DFT results

compound; space group; system; theory; remark; transition level (4−/2−) above Ev [eV]; transition level (4−/2−) below Ec [eV]
MgTe2O5; Pbcn; native Te interstitial; r2SCAN with HSE06 band edges; further charges may be stable; 2.50; 0.87